According to HSE06, Na5CoO2Te [P4/mmm] has a theoretical smallest direct gap of 2.57 eV and a theoretical band gap with SOC of 2.53 eV.